DFT results

formula	symmetry	system	functional	result	experiment
NiCu7	Fm-3m	-	PET-OMat-S (machine-learned potential)	lowest optical phonon at the zone centre (negative if imaginary) 117.8 cm⁻¹	-
δ′-NbN	P6<sub>3</sub>/mmc	uniaxial [0001] strain of +0.8%	DFT-HSE06	lowest optical phonon at the zone centre (negative if imaginary) 182.2 cm⁻¹	-
Mg<sub>2</sub>La<sub>2</sub>Pd	I4/mmm	-	PET-OMAD-S (machine-learned potential)	lowest optical phonon at the zone centre (negative if imaginary) 53.61 cm⁻¹	-
In<sub>3</sub>AuSb<sub>4</sub>	I-42m	with the lattice vectors of In<sub>3</sub>GaSb<sub>4</sub>	DFT-r2SCAN	lowest optical phonon at the zone centre (negative if imaginary) 36.54 cm⁻¹	-
CsWSO<sub>6</sub>	P312	-	PET-OMat-S (machine-learned potential)	lowest optical phonon at the zone centre (negative if imaginary) 53.05 cm⁻¹	-
BaNb<sub>2</sub>O<sub>6</sub>	C2/m	uniaxial [001] strain of -2.4%	DFT-HSE06	lowest optical phonon at the zone centre (negative if imaginary) 81.60 cm⁻¹	-
B<sub>2</sub>Al<sub>2</sub>N<sub>3</sub>As	Cmm2	-	DFT-r2SCAN	lowest optical phonon at the zone centre (negative if imaginary) -414.4 cm⁻¹	-
Sc3Cu2Zn	P4/mmm	+1% uniaxial strain along [110], other dimensions held	DFT-PBEsol	lowest optical phonon at the zone centre (negative if imaginary) 100.4 cm⁻¹	-
SiS2-type BeBr<sub>2</sub>	-	-	rev-vdW-DF2	lowest optical phonon at the zone centre (negative if imaginary) 55.10 cm⁻¹; mean lattice thermal conductivity at 300 K 2.721 W/(m K); mean lattice thermal conductivity at 300 K with a single isotope of each element 2.751 W/(m K)	-
ordered Si<sub>0.5</sub>Ge<sub>0.5</sub>	Fmmm	external pressure of 3 GPa	DFT-PBEsol	lowest optical phonon at the zone centre (negative if imaginary) 93.92 cm⁻¹	-
MgSc<sub>2</sub>Ta	Cmmm	-	DFT-HSE06	lowest optical phonon at the zone centre (negative if imaginary) 94.23 cm⁻¹	-
wurtzite GaAs	P6<sub>3</sub>mc	shear strain of +4.5% between the [0001] and [11-20] directions	DFT-PBEsol	lowest optical phonon at the zone centre (negative if imaginary) 53.69 cm⁻¹	-
Hf<sub>2</sub>Nb<sub>2</sub>B<sub>3</sub>	C2/m	-	PET-MAD-S 1.6 (machine-learned potential)	lowest optical phonon at the zone centre (negative if imaginary) 124.6 cm⁻¹	-
HfAlC<sub>2</sub>	P4/mmm	uniaxial [001] strain of +2.4%	DFT-r2SCAN	lowest optical phonon at the zone centre (negative if imaginary) 136.8 cm⁻¹	-
NbPtAl<sub>2</sub>	P4/mmm	uniaxial [001] strain of -1.5%	DFT-PBEsol	lowest optical phonon at the zone centre (negative if imaginary) 92.07 cm⁻¹	-
ordered Ge<sub>0.75</sub>Si<sub>0.25</sub>	Pmma	(010) in-plane biaxial strain of +1.5%	PET-MAD-S 1.6 (machine-learned potential)	lowest optical phonon at the zone centre (negative if imaginary) 70.22 cm⁻¹	-
WMoSn	I4/mmm	at 1.5 GPa	DFT-r2SCAN	lowest optical phonon at the zone centre (negative if imaginary) 66.36 cm⁻¹	-
SrCaNBr	R3m	-	DFT-r2SCAN	lowest optical phonon at the zone centre (negative if imaginary) 86.39 cm⁻¹; mean lattice thermal conductivity at 300 K 3.949 W/(m K); lattice thermal conductivity across the c axis at 300 K 4.566 W/(m K); lattice thermal conductivity along the c axis at 300 K 2.716 W/(m K); mean lattice thermal conductivity at 300 K with a single isotope of each element 3.987 W/(m K)	-
rock-salt CaO	Fm-3m	+5.4% shear strain between [110] and [001]	DFT-PBEsol	lowest optical phonon at the zone centre (negative if imaginary) 268.1 cm⁻¹; mean electronic relative permittivity 3.865; long-wavelength refractive index (mean over directions) 1.966	unstrained CaO (Fm-3m): electronic permittivity 3.28 (square of refractive index, labelled sodium D line); unstrained CaO (lime, cubic, Fm-3m): refractive index 1.837 (at 589 nm)
Zr<sub>4</sub>CN<sub>3</sub>	Pm	-	DFT-PBEsol	lowest optical phonon at the zone centre (negative if imaginary) 135.6 cm⁻¹; electron-phonon coupling constant λ 0.520; electrons' mean free path at 300 K 3.977 nm	-
MgO<sub>2</sub>	Pa-3	(001) in-plane biaxial strain of -1.5%	PBEsol+D3(BJ)	lowest optical phonon at the zone centre (negative if imaginary) 212.1 cm⁻¹; mean electronic relative permittivity 3.057; long-wavelength refractive index (mean over directions) 1.748	-
Pd3Si	Pm-3m	on the lattice of Ni3Si	DFT (LDA)	lowest optical phonon at the zone centre (negative if imaginary) 243.2 cm⁻¹	-
GaB<sub>3</sub>As<sub>3</sub>Sb	Cm	-	PET-OMat-S (machine-learned potential)	lowest optical phonon at the zone centre (negative if imaginary) 69.51 cm⁻¹	-
Cr2WCo5	Cmmm	-	SevenNet-0 (machine-learned potential)	lowest optical phonon at the zone centre (negative if imaginary) 38.01 cm⁻¹	-